formula & space group & method & result \\
\hline
Al2GaP3 & Imm2 & PBEsol & unit cell volume (Z = 2) 244.2 Å³ \\
FeCo$_2$Ni$_3$ & C2/m, no. 12 & EAM (force field) & unit cell volume (Z = 2) 133.0 Å³; volume per atom 11.08 Å³ \\
LaRuSn & P4/nmm, no. 129 & PBEsol & unit cell volume 146.2 Å³; number of atoms in the cell 6 \\
Hf$_3$SnGe$_2$Si$_2$O$_{16}$ & P1, no. 1 & PBEsol & unit cell volume 523.5 Å³; number of formula units Z 1 \\
Rb2P2SO5 & Imm2 & r2SCAN & unit-cell volume (Z = 2) 412.1 Å³; volume per atom 20.60 Å³ \\
MoRuGe & F-43m & r²SCAN+rVV10 & unit cell volume (12 atoms) 198.8 Å³ \\
C4H10N8O6Sr & P-1 & r²SCAN+rVV10 & cell volume 539.4 Å³; number of atoms in the cell 58 \\
MgScCu$_2$Ga$_2$ & P$\bar{3}$m1, no. 164 & PET-OMAD-S (machine-learned potential) & unit cell volume (Z = 1) 94.14 Å³; volume per atom 15.69 Å³ \\
Al$_4$B$_2$O & Cm, no. 8 & MACE-MPA-0 (machine-learned potential) & volume of the unit cell (28 atoms) 411.4 Å³ \\
ordered Sn$_{0.5}$Si$_{0.5}$O$_2$ & Cmmm, no. 65 & r²SCAN+rVV10 & unit cell volume (12 atoms) 117.8 Å³ \\
rock-salt indium antimonide & Fm$\bar{3}$m, no. 225 & r²SCAN+rVV10 & unit-cell volume 221.8 Å³; number of formula units Z 4; volume per atom 27.73 Å³ \\
HfPdAgAl & F$\bar{4}$3m, no. 216 & LDA & conventional cell volume 258.8 Å³; number of formula units Z 4 \\
CaRuF$_5$ & C2/c, no. 15 & r2SCAN & unit cell volume (28 atoms) 420.8 Å³ \\
LaPbO$_2$Cl & P2$_1$/m, no. 11 & SevenNet-0+D3(BJ) (machine-learned potential) & volume of the conventional unit cell 221.5 Å³; number of formula units Z 2; volume per atom 22.15 Å³ \\
Sc$_5$HfN$_5$ & C2/m, no. 12 & MACE-MPA-0 (machine-learned potential) & conventional cell volume 276.4 Å³; number of formula units Z 2; volume per atom 12.56 Å³ \\
CsCrCl3 & C2/c & r2SCAN & cell volume (Z = 4) 570.4 Å³ \\